DFT results

crystal & symmetry & functional & resistivity times mean free path along worst axis [×10⁻¹⁶ Ω m²] \\
\hline
Pt$_2$CaSr & P$\bar{6}$m2 & DFT-r2SCAN & 42.1 \\